First-principles data

Li2NiFe2O5 (C2/m), transition: Curie; r2SCAN+U fit to orders, Monte Carlo; Curie temperature by the fit to orders: 195 K